Calculated properties

compound  symmetry  theory  density of states at the Fermi energy [per eV per atom]
Fe7Al2  P-3m1  r²SCAN  0.54